Simulation summary

At the DFT (PBEsol) level, Ga2Ti5N3 [R-3m] shows a bulk modulus K of 185 GPa.
According to MEAM (force field), CoFe₈ [I4/mmm, no. 139] has a bulk modulus K of 184 GPa.
At the DFT (r2SCAN) level, ZnSnF6 [P-31c] shows a bulk modulus K of 39 GPa.
According to DFT (PBEsol), NiAs-type baria [P6₃/mmc, no. 194] has a bulk modulus K of 76 GPa. When BaO (Fm-3m) is measured, the bulk modulus is 70.7 GPa (298 K, adiabatic).
At the DFT (r2SCAN) level, Zn₅Y₆Ge [Cmmm, no. 65] shows a bulk modulus K of 68 GPa.
According to PET-OMat-S (machine-learned potential), NaLi2P [R3m] has a bulk modulus K of 25 GPa.
At the r²SCAN+rVV10 level, CsNdZnTe3 [Cmcm] shows a bulk modulus K of 21 GPa.
At the DFT (r2SCAN) level, ScTi2Rh3 [P4/mmm] shows a bulk modulus K of 168 GPa.